Calculated properties

EAM (force field) predicts that Ag2 Co2 Cu3 [R3m] has a unit-cell volume (hexagonal axes, Z = 3) of 283.1 Å³.

PBE predicts that Al2InGaN4 [Pm] has a unit-cell volume of 97.22 Å³ and a number of formula units Z of 1.

r²SCAN+SOC gives Ta1 W1 [Fd-3m] a unit-cell volume of 268.2 Å³ and a number of atoms in the cell of 16.

CHGNet 0.3.0 (machine-learned potential) gives C1 Si3 [P3m1] a unit-cell volume of 56.40 Å³ and a number of formula units Z of 1.

MS1 predicts that CrNiO3 [R-3] has a unit-cell volume (hexagonal axes) of 286.4 Å³ and a number of atoms in the cell of 30.

HSE06 gives Ba3Sr9Bi4I6Br6 [P4/mmm] a unit-cell volume (28 atoms) of 1205 Å³ and a volume per atom of 43.02 Å³.

GFN1-xTB (tight binding) gives chalcopyrite GaAlP2 a unit-cell volume of 350.5 Å³ and a number of atoms in the cell of 16.

PET-OMAD-S (machine-learned potential) predicts that CsCl-type PdIn has a unit-cell volume of 34.26 Å³ and a number of atoms in the cell of 2.

r2SCAN predicts that Zr3ZnO [Cmcm] has a unit-cell volume (Z = 4) of 338.7 Å³.

r2SCAN predicts that YMgFe4 [F-43m] has a unit-cell volume of 376.1 Å³ and a number of formula units Z of 4.

PBEsol predicts that Al4 As7 Ga4 Sb1 [Pm] has a unit-cell volume of 376.0 Å³, a number of formula units Z of 1 and a volume per atom of 23.50 Å³.

r2SCAN gives Br6 I1 Tl1 [R-3m] a unit-cell volume (hexagonal axes, Z = 3) of 951.5 Å³.

GFN1-xTB (tight binding) gives Nb1 O8 Ru3 [Cmmm] a unit-cell volume (24 atoms) of 256.6 Å³.

r2SCAN gives Sn3Ge3Pb2 [R3m] a unit-cell volume (hexagonal axes) of 768.4 Å³ and a number of atoms in the cell of 24.

PBE predicts that LiHTa2O6 [R3] has a unit-cell volume (hexagonal axes) of 346.9 Å³ and a number of atoms in the cell of 30.

PBEsol predicts that Cd3Zn2O5 [R-3m] has a unit-cell volume (hexagonal axes) of 346.9 Å³ and a number of formula units Z of 3.

rigid-ion Morse (force field) gives Ca1 O8 Sn3 Sr1 [Cm] a unit-cell volume of 378.0 Å³, a number of atoms in the cell of 26 and a volume per atom of 14.54 Å³.

MS2 gives CsBa2SnS4Cl [P21/c] a unit-cell volume (36 atoms) of 1131 Å³.

r²SCAN+D3(BJ) gives Se2 Te1 Zr1 [Pm] a unit-cell volume of 207.0 Å³ and a number of atoms in the cell of 8.

r2SCAN gives B2 Mn1 O6 Si1 [R-3] a unit-cell volume (hexagonal axes) of 259.3 Å³ and a number of formula units Z of 3.

PBEsol predicts that half-Heusler ZrCoAs has a unit-cell volume (12 atoms) of 192.0 Å³.

rMS-RPBEl gives Ga3 Hf2 Ni1 [R-3m] a unit-cell volume (hexagonal axes, 18 atoms) of 283.8 Å³.

r2SCAN predicts that YZrBi [P4/nmm] has a unit-cell volume (6 atoms) of 160.0 Å³.

PBEsol gives Zn3SeTe2 [P3m1] a unit-cell volume of 156.5 Å³ and a number of formula units Z of 1.